Computed values

(010) C10H8CdClN3O2 surface in P-1, terminated by Cl over 2 H by r2SCAN+rVV10 => calculated surface band gap 3.02 eV
CaCu2Al2 in I4/mmm by DFT-r2SCAN => ρλ product along the least favorable axis 10.1 ×10⁻¹⁶ Ω m²